Computed values

HISS gives Re substituting for Mo in MoN (P3m1) (1 in 18) a DOS within ~0.4 eV of E$_F$ of 0.384 states/eV per atom.
r2SCAN predicts that Nb$_2$ScO$_6$ (P2$_1$, monoclinic) (+2% uniaxial deformation along [100]) has a DOS within ~0.4 eV of E$_F$ of 0.380 states/eV per atom, an energy difference ΔE with respect to the unstrained lattice of 2.257 meV atom⁻¹ and a uniaxial stress σ (positive in tension) of 3.245 GPa.
PBEsol predicts that Ba2IrScO6 (P4/mmm) (P4/mmm order with 67% unlike pairs) has a DOS within ~0.4 eV of E$_F$ of 0.525 states/eV per atom and a maximum atom-resolved spin moment of 0.245 μB.
MVS predicts that a neutral In-on-Cr antisite in InPd$_6$Cr (P4/mmm, tetragonal) (cell size N$_{atoms}$ = 32) has a DOS within ~0.4 eV of E$_F$ of 0.816 states/eV per atom, a spin polarization near the Fermi level of 10.33 %, a total magnetization of the cell of 3.38 μB and a maximum atom-resolved spin moment of 3.529 μB.
OFR2 predicts that Mo$_2$V (P-3m1, trigonal) has a DOS within ~0.4 eV of E$_F$ of 0.628 states/eV per atom.
mBEEF predicts that Ti4PdPt3 (Fmm2) has a DOS within ~0.4 eV of E$_F$ of 0.905 states/eV per atom.
HSE06 gives a substitutional Sb impurity at the P site in U$_2$PN$_2$ (P-3m1, trigonal) (1 out of 6) (remark: doubtful: the cells may be in different spin or electronic states, so their differences needn't come from the stated change) a DOS within ~0.4 eV of E$_F$ of 0.177 states/eV per atom.
HSE06 predicts that Al substituting for Ga in Sr4GaSi3 (Pmm2) (1 in 4) (remark: doubtful: the average over energy may be far from the value at the Fermi level itself, and can even change the other way) has a DOS within ~0.4 eV of E$_F$ of 0.258 states/eV per atom.